Computed values

crystal  space group  case  functional  λ  mean free path of electrons at room temperature [nm]
CuRh2Al4  No. 65  -  DFT (r2SCAN)  0.633  6.640
LaSrMg4  F-43m  -  DFT (r2SCAN)  0.302  6.522
V4CN3  No. 25  at the lattice parameters of Ta4CN3  DFT-PBEsol  0.498  1.667